At the PBEsol level, LaAlTa2O8 (space group Cmmm, orthorhombic) shows an energy of formation of -3.0 eV/atom.

At the r2SCAN level, SrZnAs2O7 (space group P21/c, monoclinic) shows an energy of formation of -1.9 eV/atom.